Calculated properties

r²SCAN run on tetragonal NiRu2Al3 in P4/mmm finished: d_NN(Ru–Al) = 2.53 Å, d_NN(Ni–Al) = 2.54 Å
r²SCAN run on rhombohedral Ni5Cu3 in R-3m finished: closest Cu–Cu contact distance = 2.48 Å, d_NN(Ni–Cu) = 2.48 Å, closest Ni–Ni contact distance = 2.48 Å
r²SCAN run on Er2NiSn6 in Cmmm finished: d_NN(Ni–Sn) = 2.67 Å, closest Sn–Sn contact distance = 2.94 Å, d_NN(Er–Sn) = 3.14 Å
r²SCAN run on rhombohedral Ca3Ni2Pt7 in R-3m finished: d_NN(Ni–Pt) = 2.52 Å, closest Pt–Pt contact distance = 2.66 Å, d_NN(Ca–Ni) = 3.09 Å, d_NN(Ca–Pt) = 3.10 Å
r²SCAN run on tetragonal Ce2Pd2Pb in P4/mbm finished: closest Pd–Pd contact distance = 2.79 Å, d_NN(Ce–Pd) = 2.94 Å, d_NN(Pd–Pb) = 3.15 Å
r2SCAN+rVV10 run on monoclinic KCaI2Br in P2_1/m finished: d_NN(Ca–Br) = 2.76 Å, d_NN(Ca–I) = 3.12 Å, d_NN(K–Br) = 3.18 Å
r2SCAN+rVV10 run on monoclinic RbMnTiSe3 in P2_1/m finished: d_NN(Mn–Se) = 2.44 Å, d_NN(Ti–Se) = 2.62 Å, d_NN(Rb–Se) = 3.38 Å
r2SCAN+U run on monoclinic Cs2AcPu3O12 in C2/m finished: d_NN(Pu–O) = 1.80 Å, d_NN(Ac–O) = 2.65 Å, d_NN(Cs–O) = 2.92 Å
r²SCAN run on rhombohedral YNi4ZnSn2 in R-3m finished: d_NN(Ni–Zn) = 2.38 Å, d_NN(Ni–Sn) = 2.48 Å, d_NN(Y–Ni) = 2.99 Å
r2SCAN+rVV10 run on Ba3SiS5 in Pnma finished: d_NN(Si–S) = 2.10 Å, d_NN(Ba–S) = 3.07 Å
r²SCAN run on Y8NiAg2 in Cm finished: d_NN(Y–Ni) = 2.58 Å, d_NN(Y–Ag) = 2.95 Å
r2SCAN+rVV10 run on Cs6AuCl5 in C2/m finished: d_NN(Cs–Cl) = 3.42 Å, d_NN(Cs–Au) = 3.54 Å
r2SCAN+U run on tetragonal CrZrTiO6 in P4_2nm finished: d_NN(Cr–O) = 1.91 Å, d_NN(Ti–O) = 1.95 Å, d_NN(Zr–O) = 2.06 Å
r2SCAN+U run on rhombohedral Rb2Pu(BO3)2 in R-3m finished: d_NN(B–O) = 1.38 Å, d_NN(Pu–O) = 2.24 Å, d_NN(Rb–O) = 2.95 Å
r²SCAN run on hexagonal Hf5Ge3N in P6_3/mcm finished: d_NN(Hf–N) = 2.31 Å, d_NN(Hf–Ge) = 2.77 Å
r2SCAN+rVV10 run on orthorhombic C5H6O3 in P2_12_12_1 finished: d_NN(C–H) = 1.09 Å, d_NN(C–O) = 1.20 Å